Calculated properties

- RhPd14Pt (Amm2): DFT-r2SCAN magnetization 0.39 T, electron spin polarisation at εF -70 %
- In3N2P (I-4m2): HISS (remark: doubtful) theoretical minimum direct energy gap 0.325 eV
- KP2BiS6 (#4), Se at the S position (SeS) (site 2 of 6), site fraction 1/24: MS-PBEl (remark: doubtful: it includes the strain energy of another functional's geometry) substitutional energy 0.26 eV
- AgMoO(PO4) (#15): r2SCAN+U calculated density 5.31 g/cm3, energy relative to the most stable decomposition products 36 meV/atom